DFT results

Compound; Space group; Functional; Total DOS at the Fermi energy calculated with SOC [per eV per atom]; Cohesive energy per atom with spin-orbit coupling (SOC) [eV atom⁻¹]
Sc3ZrIr4; R-3m; r²SCAN; 0.50; 6.44
NbMn4Ir; F-43m; r²SCAN; 0.59; 4.37